{"compound": "As3Ba2Pd5", "space_group": "Ibam", "method": "r2SCAN", "n(Ba 5p) per atom summed over filled states": 6.0, "centroid of the occupied Ba 5p PDOS (EF = 0) [eV]": -13.23, "n(Pd 4d) per atom summed over filled states": 9.4, "centroid of the occupied Pd 4d PDOS (EF = 0) [eV]": -2.92, "n(As 4s) per atom summed over filled states": 1.7, "centroid of the occupied As 4s PDOS (EF = 0) [eV]": -11.17}
{"compound": "Os2Si2U", "space_group": "I4/mmm", "method": "r2SCAN", "n(U 6d) per atom summed over filled states": 2.8, "centroid of the occupied U 6d PDOS (EF = 0) [eV]": -3.33, "n(U 5f) per atom summed over filled states": 2.9, "centroid of the occupied U 5f PDOS (EF = 0) [eV]": -0.93, "n(Os 5d) per atom summed over filled states": 7.1, "centroid of the occupied Os 5d PDOS (EF = 0) [eV]": -2.95}
{"compound": "Ge4Rh4Sr3", "space_group": "Immm", "method": "r2SCAN", "n(Rh 4d) per atom summed over filled states": 8.6, "centroid of the occupied Rh 4d PDOS (EF = 0) [eV]": -2.40, "n(Ge 4s) per atom summed over filled states": 1.5, "centroid of the occupied Ge 4s PDOS (EF = 0) [eV]": -8.89, "n(Ge 4p) per atom summed over filled states": 3.0, "centroid of the occupied Ge 4p PDOS (EF = 0) [eV]": -2.97}
{"compound": "La4AuAl", "space_group": "P21/m", "method": "r2SCAN", "n(Al 3p) per atom summed over filled states": 2.0, "centroid of the occupied Al 3p PDOS (EF = 0) [eV]": -1.32}
{"compound": "I4InNaO12", "space_group": "P21/c", "method": "r2SCAN+rVV10", "n(In 5s) per atom summed over filled states": 0.5, "occupied In 5s band centre relative to the VBM [eV]": -5.65, "n(In 5p) per atom summed over filled states": 0.8, "occupied In 5p band centre relative to the VBM [eV]": -4.05, "n(I 5p) per atom summed over filled states": 2.2, "occupied I 5p band centre relative to the VBM [eV]": -5.04}
{"compound": "Nb2RhGa3", "space_group": "P63/mmc", "method": "r2SCAN", "n(Nb 4d) per atom summed over filled states": 4.2, "centroid of the occupied Nb 4d PDOS (EF = 0) [eV]": -1.88, "n(Rh 4d) per atom summed over filled states": 8.3, "centroid of the occupied Rh 4d PDOS (EF = 0) [eV]": -2.96, "n(Ga 4s) per atom summed over filled states": 0.9, "centroid of the occupied Ga 4s PDOS (EF = 0) [eV]": -7.57}
{"compound": "Pd8Sb2Sc", "space_group": "Immm", "method": "r2SCAN", "n(Sc 3d) per atom summed over filled states": 1.7, "centroid of the occupied Sc 3d PDOS (EF = 0) [eV]": -2.82, "n(Pd 4d) per atom summed over filled states": 9.4, "centroid of the occupied Pd 4d PDOS (EF = 0) [eV]": -3.14, "n(Sb 5s) per atom summed over filled states": 1.5, "centroid of the occupied Sb 5s PDOS (EF = 0) [eV]": -10.38}
{"compound": "AlFe2W", "space_group": "P4/mmm", "method": "r2SCAN", "n(Fe 3d) per atom summed over filled states": 6.8, "centroid of the occupied Fe 3d PDOS (EF = 0) [eV]": -2.15, "n(W 5d) per atom summed over filled states": 5.0, "centroid of the occupied W 5d PDOS (EF = 0) [eV]": -2.67, "n(Al 3p) per atom summed over filled states": 2.5, "centroid of the occupied Al 3p PDOS (EF = 0) [eV]": -3.75}
{"compound": "C10H8Cl4O6Pb", "space_group": "C2/c", "method": "r2SCAN+rVV10", "n(C 2p) per atom summed over filled states": 2.5, "occupied C 2p band centre relative to the VBM [eV]": -5.27, "n(O 2p) per atom summed over filled states": 4.7, "occupied O 2p band centre relative to the VBM [eV]": -3.38, "n(Cl 3p) per atom summed over filled states": 5.0, "occupied Cl 3p band centre relative to the VBM [eV]": -3.14}
{"compound": "BRuW", "space_group": "Pnma", "method": "r2SCAN", "n(W 5d) per atom summed over filled states": 4.8, "centroid of the occupied W 5d PDOS (EF = 0) [eV]": -3.18, "n(Ru 4d) per atom summed over filled states": 7.1, "centroid of the occupied Ru 4d PDOS (EF = 0) [eV]": -3.43, "n(B 2p) per atom summed over filled states": 2.5, "centroid of the occupied B 2p PDOS (EF = 0) [eV]": -4.39}
{"compound": "Nb9Ni4Si", "space_group": "I4/mcm", "method": "r2SCAN", "n(Nb 4d) per atom summed over filled states": 4.3, "centroid of the occupied Nb 4d PDOS (EF = 0) [eV]": -2.22, "n(Ni 3d) per atom summed over filled states": 8.7, "centroid of the occupied Ni 3d PDOS (EF = 0) [eV]": -2.32, "n(Si 3p) per atom summed over filled states": 2.8, "centroid of the occupied Si 3p PDOS (EF = 0) [eV]": -3.86}
{"compound": "Ag5Al5Y2", "space_group": "Pmmm", "method": "r2SCAN", "n(Y 4d) per atom summed over filled states": 2.1, "centroid of the occupied Y 4d PDOS (EF = 0) [eV]": -2.22, "n(Ag 4d) per atom summed over filled states": 9.7, "centroid of the occupied Ag 4d PDOS (EF = 0) [eV]": -5.83, "n(Al 3p) per atom summed over filled states": 2.6, "centroid of the occupied Al 3p PDOS (EF = 0) [eV]": -3.40}
{"compound": "Cs2Sc2Se6Zr", "space_group": "C2/m", "method": "r2SCAN+rVV10", "n(Cs 5p) per atom summed over filled states": 6.0, "occupied Cs 5p band centre relative to the VBM [eV]": -8.67, "n(Sc 3d) per atom summed over filled states": 1.6, "n(Zr 4d) per atom summed over filled states": 2.6, "n(Se 4p) per atom summed over filled states": 4.8, "occupied Se 4p band centre relative to the VBM [eV]": -2.10}
{"compound": "Al5Ba2InSr3", "space_group": "P-6m2", "method": "r2SCAN", "n(Ba 5p) per atom summed over filled states": 5.9, "centroid of the occupied Ba 5p PDOS (EF = 0) [eV]": -13.69, "n(In 5s) per atom summed over filled states": 1.6, "centroid of the occupied In 5s PDOS (EF = 0) [eV]": -4.79, "n(In 5p) per atom summed over filled states": 3.4, "centroid of the occupied In 5p PDOS (EF = 0) [eV]": -0.60}
{"compound": "BaO14P4Ti2", "space_group": "C2/c", "method": "r2SCAN+U", "n(Ba 5p) per atom summed over filled states": 6.0, "occupied Ba 5p band centre relative to the VBM [eV]": -13.01, "n(Ti 3d) per atom summed over filled states": 2.0, "occupied Ti 3d band centre relative to the VBM [eV]": -3.31, "n(P 3p) per atom summed over filled states": 0.9, "occupied P 3p band centre relative to the VBM [eV]": -7.40}
{"compound": "CsF4Np", "space_group": "Pnma", "method": "r2SCAN+U", "n(F 2p) per atom summed over filled states": 5.6, "occupied F 2p band centre relative to the VBM [eV]": -5.38}
{"compound": "CeRuIn", "space_group": "C2/m", "method": "r2SCAN", "n(In 5s) per atom summed over filled states": 1.1, "centroid of the occupied In 5s PDOS (EF = 0) [eV]": -5.96, "n(In 5p) per atom summed over filled states": 2.0, "centroid of the occupied In 5p PDOS (EF = 0) [eV]": -2.29}
{"compound": "BF6HRb2", "space_group": "Cm", "method": "r2SCAN", "n(F 2p) per atom summed over filled states": 5.6, "occupied F 2p band centre relative to the VBM [eV]": -2.18}
{"compound": "GaLaSrZn", "space_group": "F-43m", "method": "r2SCAN", "n(La 5d) per atom summed over filled states": 2.5, "centroid of the occupied La 5d PDOS (EF = 0) [eV]": -1.88, "n(La 4f) per atom summed over filled states": 0.2, "centroid of the occupied La 4f PDOS (EF = 0) [eV]": -0.89, "n(Zn 3d) per atom summed over filled states": 10, "centroid of the occupied Zn 3d PDOS (EF = 0) [eV]": -7.43}
{"compound": "SrAg9Zn3", "space_group": "C2/m", "method": "r2SCAN", "n(Ag 4d) per atom summed over filled states": 9.9, "centroid of the occupied Ag 4d PDOS (EF = 0) [eV]": -4.99, "n(Zn 3d) per atom summed over filled states": 10, "centroid of the occupied Zn 3d PDOS (EF = 0) [eV]": -7.67}
{"compound": "Ba3CdNb2O9", "space_group": "P-3m1", "method": "r2SCAN", "n(Ba 5p) per atom summed over filled states": 5.9, "occupied Ba 5p band centre relative to the VBM [eV]": -10.63, "n(Cd 4d) per atom summed over filled states": 9.9, "occupied Cd 4d band centre relative to the VBM [eV]": -6.09, "n(Nb 4d) per atom summed over filled states": 2.6, "occupied Nb 4d band centre relative to the VBM [eV]": -3.23}
{"compound": "CaNi6P4", "space_group": "P-6m2", "method": "r2SCAN", "n(Ni 3d) per atom summed over filled states": 8.9, "centroid of the occupied Ni 3d PDOS (EF = 0) [eV]": -2.56, "n(P 3p) per atom summed over filled states": 3.9, "centroid of the occupied P 3p PDOS (EF = 0) [eV]": -5.16}
{"compound": "Au6HfPd12", "space_group": "R-3", "method": "r2SCAN", "n(Hf 5d) per atom summed over filled states": 2.5, "centroid of the occupied Hf 5d PDOS (EF = 0) [eV]": -3.20, "n(Pd 4d) per atom summed over filled states": 9.4, "centroid of the occupied Pd 4d PDOS (EF = 0) [eV]": -2.34, "n(Au 5d) per atom summed over filled states": 9.7, "centroid of the occupied Au 5d PDOS (EF = 0) [eV]": -4.08}
{"compound": "C7H5CuN4S", "space_group": "P21/c", "method": "r2SCAN+rVV10", "n(H 1s) per atom summed over filled states": 0.6, "occupied H 1s band centre relative to the VBM [eV]": -7.34, "n(S 3p) per atom summed over filled states": 4.4, "occupied S 3p band centre relative to the VBM [eV]": -3.77}